Calculated properties

trigonal BaCl6LiY (P-31c); r2SCAN+rVV10; shortest Li–Cl distance: 2.57 Å; shortest Y–Cl distance: 2.63 Å; shortest Ba–Cl distance: 3.07 Å
monoclinic GeKLuS4 (P21); r2SCAN + spin-orbit coupling; bandgap (r2SCAN, SOC included): 2.86 eV
tetragonal CrO6SbZr (P42nm); r2SCAN+U; energy above the ground-state hull: 43 meV atom⁻¹; theoretical density: 5.78 g/cm³; formation energy per atom including spin-orbit coupling: -2.564 eV per atom
Ba(AsF6)2 (P-1); r2SCAN+rVV10; linear pressure coefficient of E_g: 26.1 meV/GPa; calculated V(dE_g/dV): -0.64 eV; calculated dE_g^dir/d ln V: -0.64 eV; K: 24.6 GPa
cubic AlCo2Hf (Fm-3m); r2SCAN; pressure coefficient of the highest-frequency mode: 3.2 cm-1/GPa; γ_i of the highest-frequency mode: 1.72; lowest mode gamma of vibrations at 50 cm-1 or higher: 1.46; modulus of volume elasticity: 162 GPa
Co2Al2S5 (Pc); r2SCAN+rVV10; theoretical density: 3.25 g/cm³; signed distance to the hull of all other phases (positive above): 24 meV atom⁻¹; crystal binding energy relative to isolated atoms: 4.56 eV per atom
(Gd0.875La0.125)2Sn2O7 (Fd-3m), randomly mixed alloy; r2SCAN; ΔH_mix: 0.7 meV atom⁻¹; ΔH_mix/[x(1 − x)]: 0.036 eV per shared site; net magnetic spin moment μ_spin: 0.00 Bohr magnetons per atom; theoretical density: 7.55 g/cm³; (V − V_Vegard)/V_Vegard: 0.0 %
Sr2Ni3Zn2 (C2/m); r2SCAN; modulus of the zinc nuclear quadrupole coupling e²Qq/h: 22.1 MHz; Zn NQR frequency ν_NQR (highest line): 6.04 MHz
monoclinic CrFe2GaN (C2/m); r2SCAN; electronic DOS at the Fermi energy: 0.41 per eV per atom
monoclinic F8IY (P21), nonmagnetic calculation; r2SCAN+rVV10; volume: 15 Å^3/atom
RbAgO (101)/Nb2O5 (100) interface; r2SCAN+rVV10; work of separation (WoS): 0.35 J m⁻²; shortest nearest-neighbor distance across the interface: 2.80 Å; interface dipole: -2.20 eV
BaSr4Al9 (R-3m); r2SCAN; 5p-projected electron count per Ba site in the occupied bands: 6.0; Ba 5p-band center vs. E_F (occupied states): -14.36 eV; 3p-projected electron count per Al site in the occupied bands: 2.6; Al 3p-band center vs. E_F (occupied states): -2.36 eV
monoclinic Ag3CuO6Rh2 (C2/m); HSE06; calculated bandgap: 0.9 eV
tetragonal MgPbSSe (I41md); PBE0-1/3; volume: 24 Å^3/atom
tetragonal Cu4Si (I4/m); PBEsol; lowest zone-centre optic mode frequency (negative when imaginary): 132.2 1/cm
orthorhombic In4Pd5Sr2 (Fmmm); r2SCAN; calculated bandgap: 0.0 eV